Calculated properties

formula & symmetry & case & method & remark & result \\
\hline
La$_4$SnBi$_2$ & #122 & - & r2SCAN+rVV10 & - & density 7.63 g/cm³; E$_{compound}$ − E$_{competing}$ phases 8 meV per atom; E$_{coh}$ 4.71 eV/atom; total density of states (TDOS) at E$_F$ 0.78 per eV per atom \\
MnPtF$_6$ & #148 & - & r2SCAN+rVV10 & doubtful: it includes the strain energy of another functional's geometry & E$_{form}$ -2.11 eV/atom \\
TlNpVO$_6$ & #5 & - & r2SCAN+U & - & μ_Np 0.81 Bohr magnetons \\
Cs$_2$AgAuTiS$_4$ & #21 & at 1.5 GPa & PBEsol+DMFT & - & largest long-lived d-shell local moment in the paramagnetic state 0.008 Bohr magnetons; largest unscreened (instantaneous) d-shell local moment 1.500 Bohr magnetons \\
ScCoGa & P-62m & - & r²SCAN & - & single-crystal elastic constant C11 163 GPa; single-crystal elastic constant C12 83.1 GPa; single-crystal elastic constant C13 85.5 GPa; single-crystal elastic constant C33 137 GPa; single-crystal elastic constant C44 69.4 GPa \\
Mg$_4$Au$_3$Ge & #123 & - & r²SCAN & - & maximum ρλ over the transport axes 11.8 ×10⁻¹⁶ Ω m² \\
trigonal HfS$_2$(0001) with a B2 ErMg(100) overlayer & - & - & r2SCAN+rVV10 with HSE06 band edges & this method failed a lab check: a barrier's change between two metals on one substrate; 4f levels left out & Schottky barrier Φ$_n$ 0.24 eV; Schottky barrier Φ$_p$ 1.60 eV \\
tetragonal LiYO$_2$ & - & - & r²SCAN & - & E$_{form}$ -3.14 eV/atom \\